Simulation summary

Formula; Space group; Case; Theory; Remark; Result
intermetallic Pt5Ru; Cmmm, #65; -; DFT-r2SCAN; -; "length of lattice vector a 3.900 Å; unit-cell parameter b 11.82 Å; cell parameter along the c axis 3.912 Å; ρ 19.82 g cm⁻³; average nearest-neighbour interatomic distance 2.745 Å; mean separation ⟨d⟩ between platinum and its 12 closest neighbors 2.774 Å"
monoclinic Ga2O3; -; C_{O}-C_{O} associate; DFT-HSE06; "C_O–C_O(+6) may not be converged; the host may rearrange around C_O–C_O(+6); C_O(+5) may not be converged"; binding energy (positive = bound) for Fermi level at the host's own trapped hole's level -5.97 eV
lanthanum cobalt germanide (LaCoGe3); I4mm, #107; -; vdW-DF3-opt2; -; "longitudinal sound speed 4.84 km s⁻¹; transverse acoustic velocity 2.75 km s⁻¹; Debye characteristic temperature 343 K"
α-Al2O3; R-3c; Ge on Al's site; DFT-HSE06; -; "metastable (0/+1) thermodynamic transition level above the valence band edge 5.94 eV; metastable (0/+1) thermodynamic transition level below the conduction band edge 2.17 eV; metastable (−1/0) thermodynamic transition level above the valence band edge 5.26 eV; metastable (−1/0) thermodynamic transition level below the conduction band edge 2.84 eV; metastable (−2/−1) thermodynamic transition level above the valence band edge 7.81 eV; metastable (−2/−1) thermodynamic transition level below the conduction band edge 0.30 eV"
MnNiCu2; P4/mmm; -; DFT-r2SCAN; -; "zz component of the Mn electric-field-gradient tensor in its principal axis system 1.63 ×10²¹ V/m²; η_Q(Mn) 0.00; abs(C_Q) for Mn 13.0 MHz; highest Mn NQR frequency 3.90 MHz; zz component of the Ni electric-field-gradient tensor in its principal axis system -1.30 ×10²¹ V/m²; η_Q(Ni) 0.00"
yttrium tungsten boride (YWB4); Pbam, #55; (010) face, 17.4 Å thick layer; r2SCAN+D3(BJ); -; γ_surf 3.08 J m⁻²
LaTa6Sn6; P6/mmm; neutral Sn vacancy (site 1 of 3), 26-atom cell; DFT-HSE06; -; density of states within about 0.4 eV of the Fermi energy 0.415 states/eV per atom
C2H8Cl2CuN4; C2/c; (11-1) surface, ending in 3 N over H2N; r2SCAN+rVV10; -; "occupied surface-state level above the bulk VBM 0.24 eV; E_CBM − E_SS (lowest unoccupied surface state) 0.16 eV; mean of the two principal surface stresses (tension positive) 0.1 N/m"
intermetallic ScAgAuZn; F-43m, #216; -; DFT-r2SCAN; -; bulk elastic modulus 111 GPa
nickel copper arsenide (Ni6Cu5As); Immm, #71; -; DFT-r2SCAN; -; "volume-normalised absorption cross-section of a small spherical particle in water over 400–700 nm 20 μm²/μm³; volume-normalised absorption cross-section of a small spherical particle in water over 700–1350 nm 4.4 μm²/μm³"
orthorhombic ErMnO3; -; -; r2SCAN+U; -; "high-frequency edge of the phonon DOS 670 1/cm; highest Γ-point LO phonon wavenumber 670 1/cm; first moment of the normalized phonon density of states 339 1/cm; equivalent Debye temperature for the first phonon frequency moment 651 K; widest gap in the phonon density of states 0 1/cm; zero-point energy (ZPE) 63.1 meV atom⁻¹"
Cu3PSe4; Pmn21, #31; -; DFT-r2SCAN; -; energy difference ΔE (non-polar reference minus polar structure) 177 meV atom⁻¹